With Boltzmann equation in PET-OMat, on a structure that the potential relaxed and DFT didn't, we obtain for trigonal AuFe<sub>2</sub>NaO<sub>4</sub> (space group P-3m1) (temperature: 300, grain: 50) an orientationally averaged lattice thermal conductivity κ<sub>lat</sub> with grain-boundary scattering (d = 50 nm, T = 300 K, ML potential, BTE) of 6.10 W/(m·K).

With Boltzmann equation in PET-OMat, on a structure that the potential relaxed and DFT didn't, we obtain for rhombohedral VMg<sub>2</sub>SbO<sub>6</sub> (space group R3) (temperature: 300, grain: 50) an orientationally averaged lattice thermal conductivity κ<sub>lat</sub> with grain-boundary scattering (d = 50 nm, T = 300 K, ML potential, BTE) of 3.97 W/(m·K).